| Formula | Space group | Functional | Remark | Result |
|---|---|---|---|---|
| Co3Ta | I4/mmm, #139 | DFT (PBEsol) | - | volume of the conventional unit cell 185.8 Å³; number of atoms in the cell 16 |
| Ge3Sc2Se3Te3 | R3m, #160 | r²SCAN+rVV10 | - | unit-cell volume (hexagonal axes) 881.8 Å³; number of atoms in the cell 33 |
| K2HfTaO6 | Fm-3m | r2SCAN meta-GGA | - | conventional cell volume 539.5 Å³; number of formula units Z 4 |
| NdSiBO5 | P31 | r2SCAN meta-GGA | - | volume of the unit cell 267.6 Å³; number of formula units Z 3 |
| AuBr6Pa | P-1, #2 | r²SCAN+rVV10 | - | volume of the conventional unit cell 263.3 Å³; number of atoms in the cell 8 |
| As2Fe4Gd | P42/mnm, #136 | PBE+U | - | cell volume (Z = 2) 205.5 Å³; volume per atom 14.68 Å³ |
| SbF3 (Swarts reagent) | Fm-3m, #225 | BLYP+D3 | - | volume of the unit cell 194.3 Å³; number of atoms in the cell 16 |
| Br2ClHRb4 | P2/m, #10 | DFT (PBEsol) | - | unit cell volume (Z = 1) 286.0 Å³ |
| F6MgMo | P-31c, #163 | HSE06 hybrid DFT | - | cell volume V (Z = 2) 211.7 Å³ |
| B6HfMgO18Sr6 | R-3, #148 | HSE06 hybrid DFT | - | unit cell volume (hexagonal axes) 1169 Å³; number of atoms in the cell 96; volume per atom 12.18 Å³ |
| AgCuAuI4 | C2 | SevenNet-l3i5 (machine-learned potential) | - | cell volume V 498.2 Å³; number of atoms in the cell 14 |
| AlIn3Rh4 | P4/mmm, #123 | r2SCAN meta-GGA | - | unit cell volume 125.2 Å³; number of formula units Z 1; volume per atom 15.65 Å³ |
| K2NbO6Ta | Fm-3m, #225 | r2SCAN meta-GGA | - | cell volume V 510.6 Å³; number of formula units Z 4 |
| Cs3Mo2N5 | I41, #80 | r2SCAN meta-GGA | - | volume of the unit cell 1838 Å³; number of formula units Z 8 |
| Ni2Ir | Cmcm | r2SCAN meta-GGA | - | volume of the unit cell 143.9 Å³; number of atoms in the cell 12; volume per atom 11.99 Å³ |
| Ge2HfTi3 | Fmm2, #42 | DFT (PBEsol) | doubtful: it relaxed to a cell whose proportions differ from the given one's by over 8% | cell volume 396.4 Å³; number of formula units Z 4 |
| BBr4K | Pmn21, #31 | DFT (PBE) | - | volume of the unit cell 425.0 Å³; number of atoms in the cell 12; volume per atom 35.42 Å³ |
| rock-salt CdTe | Fm-3m | DFT (PBE) | - | unit cell volume (8 atoms) 230.0 Å³; volume per atom 28.75 Å³ |
| ZrTe5 (zirconium pentatelluride) | Cmcm, #63 | DFT-LDA | - | unit-cell volume 774.8 Å³; number of formula units Z 4; volume per atom 32.28 Å³ |
| CdCsP | P63/mmc, #194 | vdW-DF | - | volume of the unit cell (6 atoms) 211.2 Å³; volume per atom 35.21 Å³ |
| Ag3Li | P63/mmc, #194 | r2SCAN meta-GGA | - | unit cell volume (8 atoms) 132.6 Å³ |
| F9Hg2KRb3 | P-3m1, #164 | r2SCAN meta-GGA | - | unit cell volume 288.6 Å³; number of atoms in the cell 15; volume per atom 19.24 Å³ |
| Al2AsGa2P3 | Cm, #8 | GFN1-xTB (tight binding) | - | volume of the conventional unit cell 352.1 Å³; number of formula units Z 2 |
| La3O6Zn | Cmc21, #36 | r2SCAN meta-GGA | - | volume of the unit cell (Z = 4) 637.6 Å³ |